| compound | symmetry | system | functional | remark | E − EFM (reference started ferromagnetic) [meV per Fe atom] |
|---|---|---|---|---|---|
| FeNbO2Se2 | No. 10 | no spin | PBEsol | doubtful: it includes the strain energy of another functional's geometry | 33.25 |